Calculated properties

compound & symmetry & case & functional & result \\
\hline
SrNi$_2$Si$_2$ & I4/mmm & - & vdW-DF3-opt2 & average DOS within approximately ±0.2 eV of the Fermi level 0.615 states/eV per atom \\
NdZnPO & R-3m & electrons in the conduction band & hybrid DFT (HSE06) & absolute Seebeck coefficient S(T = 900 K) at doping level N = 1e+18 cm⁻³ -727 μV K⁻¹; absolute Seebeck coefficient S(T = 900 K) at doping level N = 1e+19 cm⁻³ -528 μV K⁻¹; absolute Seebeck coefficient S(T = 900 K) at doping level N = 1e+20 cm⁻³ -331 μV K⁻¹; absolute Seebeck coefficient S(T = 900 K) at doping level N = 1e+21 cm⁻³ -141 μV K⁻¹ \\